Computed values

crystalline Ag3Cd on amorphous HfO2 with 4.5 O/nm² between them by r2SCAN with HSE06 band edges (remark: a learned potential made the glass; doubtful) -> Schottky barrier height for holes 2.708 eV
Sr5Nb4O15 (P-3m1), electrons by r2SCAN + SOC -> 300 K Seebeck coefficient when doped to 1e+18 carriers per cubic centimeter -555 uV/K, 300 K Seebeck coefficient when doped to 1e+19 carriers per cubic centimeter -361 uV/K, 300 K Seebeck coefficient when doped to 1e+20 carriers per cubic centimeter -199 uV/K, 300 K Seebeck coefficient when doped to 1e+21 carriers per cubic centimeter -117 uV/K
MgBa₂SeO₆ (#225) by r2SCAN meta-GGA -> shear modulus 80.3 GPa, elastic modulus 200 GPa, Poisson's ratio 0.24, density ρ 6.22 g/cm3, bulk modulus 131 GPa, A^U 0.79
ordered CaHf₀.₅Zr₀.₅O₃ (#14), self-trapped electron by r2SCAN meta-GGA -> self-trapping energy 0.20 eV, Ec − Et 1.02 eV, lattice distortion energy 0.82 eV